| Crystal | Space group | Method | Result |
|---|---|---|---|
| tetragonal La2Zn2Sn | No. 127 | DFT-r2SCAN | total DOS at the Fermi energy calculated with SOC 0.51 per eV per atom |
| C20H22Br2I2N8O4S2 | P-1 | r2SCAN+rVV10 | average Bader charge of C 0.28 e; average Bader charge of H 0.26 e; average Bader charge of O -1.39 e; average Bader charge of N -1.34 e; average Bader charge of S 3.20 e; average Bader charge of I -0.08 e |
| trigonal TiPt2Se6 | No. 164 | DFT-r2SCAN | electronic DOS in a window of about ±0.2 eV centered on the Fermi energy 0.192 states/eV per atom |
| tetragonal TiCd | No. 129 | DFT-r2SCAN | electronic DOS at the Fermi energy 0.58 per eV per atom |